Simulation summary

## Au₂BiAs (R-3m, rhombohedral)
r2SCAN results
interband ε2 (0.5 eV): 61
interband ε2 (0.75 eV): 79
interband ε2 (1 eV): 88
interband ε2 (1.25 eV): 50
interband ε2 (1.5 eV): 37
interband ε2 (2 eV): 24